Computed values

monoclinic Rb2KTaOS3 (space group Cm)
functional: LDA
volume: 26.0 Å³ per atom

orthorhombic ordered In0.75Al0.25Sb0.5P0.5 (space group Amm2)
functional: PET-OMat-S+D3(BJ) (machine-learned potential)
shear modulus (Hill average): 25.59 GPa
Young's modulus (Hill average): 66.26 GPa
Poisson's ratio (Hill average): 0.295
Vickers hardness (empirical estimate): 3.863 GPa
longitudinal speed of sound in a polycrystal: 4.225 km/s
transverse speed of sound in a polycrystal: 2.279 km/s

tetragonal LaSmSb (space group I4/mmm)
functional: r²SCAN
density: 7.11 g/cm³
energy above competing phases: -9 meV/atom
states at Fermi level: 0.86 per eV per atom

rhombohedral PrCuO2 (space group R-3m)
functional: HSE06
remark: 4f levels left out
calculated least direct gap: 3.85 eV

galena (lead sulphide) (space group Fm-3m), initial space group Pmmn
functional: PBEsol
shear modulus (Hill average): 33.18 GPa
Young's modulus (Hill average): 84.10 GPa
elastic constant C11: 149.2 GPa
elastic constant C12: 15.90 GPa
elastic constant C44: 19.95 GPa
energy relative to the rocksalt structure: -0.83 meV/atom
expt.: shear modulus 34.3 GPa (treated as isotropic solid), Young's modulus 84 GPa (cubic, polycrystal, 293 K), C11 127 GPa (rock salt, 300 K), C12 29.8 GPa (cubic), C44 25 GPa (galena, single crystal, 298 K)

orthorhombic CaCo2B2 (space group Fddd)
functional: r²SCAN
formation energy: -0.31 eV per atom

rock-salt LaAs (space group Fm-3m)
functional: PBE
formation energy: -1.57 eV per atom
expt.: formation enthalpy -73 kcal/mol (NaCl structure)

tetragonal silicon(IV) oxide (space group I-42d)
functional: the Bethe-Salpeter equation (on r2SCAN's bands)
binding energy of the lowest singlet exciton by the Bethe-Salpeter equation: 1.383 eV
height of the first bright exciton above the lowest singlet: 1085 meV
expt.: SiO2 (α-quartz, P3121): exciton binding energy 0.6 eV (single crystal, approximate, absorption edge minus first exciton peak)

hexagonal NaSnP (space group P63mc)
functional: r2SCAN+rVV10
density: 3.70 g/cm³
energy above competing phases: 35 meV/atom
cohesive energy: 3.07 eV/atom

rhombohedral BaCuF4 (space group R-3)
functional: PBE
density: 4.32 g/cm³
energy above competing phases: 43 meV/atom
cohesive energy: 4.36 eV/atom

monoclinic BaSb2 (space group P21/m)
functional: r2SCAN+rVV10
formation energy: -0.90 eV per atom

rhombohedral CaEuAs (space group R3m)
functional: r²SCAN
calculated band gap: 0.00 eV